formula	space group	method	remark	result
Lu4Zr3O12	P1, no. 1	r2SCAN	signs depend on the cell's orientation	piezo constant e21 -0.01 C m⁻²; piezo constant e22 0.23 C m⁻²; piezo constant e23 0.42 C m⁻²; piezo constant e24 -0.12 C m⁻²; piezo constant e25 -0.22 C m⁻²; piezo constant e26 -0.21 C m⁻²
Ba2InGaS5	Cmc2_1, no. 36	r²SCAN+rVV10 and r²SCAN	signs depend on the cell's orientation	piezo constant e15 -0.12 C m⁻²; piezo constant e24 0.03 C m⁻²; piezo constant e31 -0.19 C m⁻²; piezo constant e32 0.43 C m⁻²; piezo constant e33 -0.22 C m⁻²
IrSi3As2	P1, no. 1	r2SCAN	signs depend on the cell's orientation	piezo constant e31 -0.11 C m⁻²; piezo constant e32 0.02 C m⁻²; piezo constant e33 0.00 C m⁻²; piezo constant e34 -0.04 C m⁻²; piezo constant e35 0.02 C m⁻²; piezo constant e36 0.04 C m⁻²
SrSiTeO6	P312, no. 149	r2SCAN	signs depend on the cell's orientation	piezo constant e14 -0.13 C m⁻²; piezo constant e22 -0.21 C m⁻²